First-principles data

orthorhombic Y4GaCBi (space group Cmcm)
functional: r²SCAN
real permittivity ε′ at 633 nm: 3.6
imaginary part of the dielectric constant at a wavelength of 633 nm: 15

monoclinic BaSnBr6 (barium tin bromide) (space group C2/m)
functional: r²SCAN+rVV10
formation energy relative to the convex hull: 60 meV/atom
cohesive energy (E_coh): 3.19 eV atom⁻¹
crystal density: 4.65 g cm⁻³
ΔE_f with SOC: -1.360 eV atom⁻¹